| formula | space group | functional | result |
|---|---|---|---|
| In$_{6}$GaP$_{7}$ (indium gallium phosphide) | R3m | PBEsol | unit cell volume (hexagonal axes) 1035 Å³; number of formula units Z 3 |
| C$_{15}$H$_{10}$BrHgI$_{2}$N$_{3}$O | P2$_{1}$/m | r2SCAN+rVV10 | cell volume (66 atoms) 851.4 Å³ |
| Mn-Al compound Mn$_{4}$Al$_{3}$ | C2/m | r²SCAN | unit cell volume 202.0 Å³; number of atoms in the cell 14 |
| TiTaN (titanium tantalum nitride) | P3m1 | r²SCAN | volume of the unit cell (3 atoms) 38.34 Å³ |
| CsK2Na2H5 | C2/m | PET-MAD-S 1.6 (machine-learned potential) | unit cell volume 430.7 Å³; number of formula units Z 2 |
| Ba2MnGaO5 | Imma | r2SCAN+U | volume of the conventional unit cell 529.2 Å³; number of atoms in the cell 36 |
| Ti-Ni-Pt compound Ti$_{6}$NiPt | Pm$\bar{3}$ | r²SCAN | volume of the unit cell 122.9 Å³; number of atoms in the cell 8; volume per atom 15.36 Å³ |
| Lu-Co-Be compound LuCoBe | Pnma | r²SCAN | unit cell volume (Z = 4) 172.6 Å³; volume per atom 14.38 Å³ |
| Mo2NiPt | Pmma | r²SCAN | unit cell volume (Z = 2) 112.6 Å³ |
| K$_{3}$Ag$_{3}$P$_{2}$ (potassium silver phosphide) | R$\bar{3}$m | PBEsol | unit-cell volume (hexagonal axes) 615.6 Å³; number of formula units Z 3 |
| SnGe2SSe2 | P3m1 | optB88-vdW | volume of the unit cell (Z = 2) 303.1 Å³ |
| Al$_{2}$GaBN$_{4}$ | P3m1 | r2SCAN-L | unit-cell volume 76.85 Å³; number of formula units Z 1 |
| Ba2GeS4 | Pnma | r2SCAN+rVV10 | unit cell volume 751.8 Å³; number of atoms in the cell 28 |
| Ga$_{2}$ZnSTe$_{3}$ | P1 | PBEsol+D3(BJ) | unit-cell volume 182.0 Å³; number of formula units Z 1 |
| ZnTe | F-43m | PBEsol | volume of the conventional unit cell 223.8 Å³; number of formula units Z 4; volume per atom 27.98 Å³ |
| Ru-Ir compound Ru$_{2}$Ir | P$\bar{3}$m1 | r2SCAN+rVV10 | unit cell volume 41.25 Å³; number of atoms in the cell 3 |